Computed values

When a Ta2Co/4H-SiC(0001) Schottky contact is calculated with r²SCAN, the interface energy is 2.07 J/m².
When a TaC/Cd2SeTe(001) Schottky contact is calculated with r²SCAN, the interface energy is 1.02 J/m².